PtIn4 (P4/nbm)
functional: PET-OMat-S (machine-learned potential)
conventional cell volume: 248.7 Å³
number of atoms in the cell: 10

AuI (P4/nmm, No. 129)
functional: optB86b-vdW
volume of the unit cell (Z = 2): 116.4 Å³

N3Ta2W (P-62c, No. 190)
functional: HSE06
unit cell volume (Z = 2): 133.0 Å³

ScSe (P-6m2, No. 187)
functional: SevenNet-0 (machine-learned potential)
unit cell volume (2 atoms): 41.98 Å³

AuPdSb2Yb2 (P-4m2, No. 115)
functional: PBEsol
unit cell volume (6 atoms): 142.9 Å³

Ba2CrH7 (C2/c, No. 15)
functional: r2SCAN
unit-cell volume: 1160 Å³
number of formula units Z: 8

SiAs5 (P2/m)
functional: r2SCAN+rVV10
unit cell volume: 1762 Å³
number of formula units Z: 12
volume per atom: 24.47 Å³

ordered Ge0.25Sn0.75O2 (Immm, No. 71)
functional: rigid-ion Morse (force field)
unit cell volume (24 atoms): 271.4 Å³
volume per atom: 11.31 Å³

wurtzite HgTe (P63mc, No. 186)
functional: PBEsol
unit cell volume (Z = 2): 138.5 Å³

Co2MnO6Ti (R3, No. 146)
functional: PBEsol
volume of the conventional unit cell (hexagonal axes): 284.5 Å³
number of atoms in the cell: 30

gamma-MoNi3
functional: EAM (force field)
remark: doubtful: it relaxed to a cell whose proportions differ from the given one's by over 8%
conventional cell volume (Z = 2): 95.69 Å³
volume per atom: 11.96 Å³

LaBi2Sc3O9 (Cm)
functional: SevenNet-0+D3(BJ) (machine-learned potential)
unit cell volume: 404.0 Å³
number of formula units Z: 2

Rh3Ti4 (R-3, No. 148)
functional: r2SCAN
unit cell volume (hexagonal axes): 622.4 Å³
number of formula units Z: 6
volume per atom: 14.82 Å³

NiZn4Zr (Pmma, No. 51)
functional: r2SCAN
volume of the unit cell: 177.8 Å³
number of atoms in the cell: 12

CdNiO2 (P3m1, No. 156)
functional: r2SCAN
volume of the unit cell: 54.27 Å³
number of atoms in the cell: 4
volume per atom: 13.57 Å³

ThCoIn5 (P4/mmm)
functional: PBE
cell volume: 165.9 Å³
number of atoms in the cell: 7
volume per atom: 23.70 Å³